formula, space group, theory, remark, result
CaNiN, P42/mmc, HSE12s, -, volume of the unit cell (6 atoms) 87.28 Å³
cubic Pd3Mg7, "Im-3m, cubic", PBEsol, -, volume of the unit cell (40 atoms) 789.2 Å³
rhombohedral Li5Pt2H12, "R-3m, rhombohedral", PBEsol, -, "volume of the unit cell (hexagonal axes, Z = 3) 505.6 Å³; volume per atom 8.870 Å³"
monoclinic La2Ni2O5, "C2/c, monoclinic", PBEsol, doubtful, volume of the unit cell 435.2 Å³; number of atoms in the cell 36